Cd$_{2}$MgSeTe$_{2}$ (Imm2, #44) by DFT-LDA => lowest zone-center optical phonon frequency (negative if imaginary) 35.57 cm-1
Cd$_{3}$ZnSeTe$_{3}$ (R3m, #160) by Stillinger-Weber (force field) => lowest zone-center optical phonon frequency (negative if imaginary) 39.62 cm-1
Ca5Se4Te (I4/m) by HSE06 hybrid DFT => lowest zone-center optical phonon frequency (negative if imaginary) 77.56 cm-1
CsCl-type IrAl, under biaxial strain of +2.25% in the (110) plane by GGA-PBEsol => lowest zone-center optical phonon frequency (negative if imaginary) 240.8 cm-1
BaSrCa$_{2}$O$_{2}$Se$_{2}$ (P3m1, #156) by GGA-PBEsol => lowest zone-center optical phonon frequency (negative if imaginary) 50.66 cm-1, direction-averaged optical dielectric constant 4.327, directionally averaged long-wavelength refractive index 2.080, Δn (n$_{e}$ − n$_{o}$) -0.018
In$_{4}$Al$_{2}$NSbAs$_{4}$ (Pm, #6), under uniaxial strain of +1.5% in the [100] direction by GGA-PBEsol => lowest zone-center optical phonon frequency (negative if imaginary) 33.77 cm-1
InAlBi$_{2}$ (I-42d, #122) by PET-MAD-S 1.6 (machine-learned potential) => lowest zone-center optical phonon frequency (negative if imaginary) 38.25 cm-1
tetragonal BaMoO$_{4}$, under uniaxial strain of +0.8% in the [100] direction by r2SCAN meta-GGA => lowest zone-center optical phonon frequency (negative if imaginary) 77.43 cm-1, direction-averaged optical dielectric constant 3.373, directionally averaged long-wavelength refractive index 1.837
ScFeC$_{2}$ (Amm2, #38) by GGA-PBEsol => lowest zone-center optical phonon frequency (negative if imaginary) 237.8 cm-1
Nb8AsP7 (Cmm2), +1.6% biaxial strain in the (010) plane, other dimensions held by r2SCAN meta-GGA => lowest zone-center optical phonon frequency (negative if imaginary) 88.98 cm-1
Cu$_{7}$P (Fm-3m, #225) by GGA-PBEsol => lowest zone-center optical phonon frequency (negative if imaginary) 48.39 cm-1
SrHfAu2 (P4/mmm) by SevenNet-l3i5 (machine-learned potential) => lowest zone-center optical phonon frequency (negative if imaginary) 47.68 cm-1
SiGeN$_{2}$O (P1, #1), under biaxial strain of +1.5% in the (001) plane by GGA-PBEsol => lowest zone-center optical phonon frequency (negative if imaginary) 141.4 cm-1
Na$_{2}$HgF$_{5}$ (P4/mmm, #123) by r2SCAN meta-GGA => lowest zone-center optical phonon frequency (negative if imaginary) -145.5 cm-1
Ti$_{2}$S$_{2}$SeTe (P3m1, #156) by r²SCAN+rVV10 => lowest zone-center optical phonon frequency (negative if imaginary) 27.34 cm-1
SrPbCdO$_{2}$Br$_{2}$ (Cm, #8), using the BaPbCdO$_{2}$Br$_{2}$ cell parameters by SevenNet-l3i5 (machine-learned potential) => lowest zone-center optical phonon frequency (negative if imaginary) 15.58 cm-1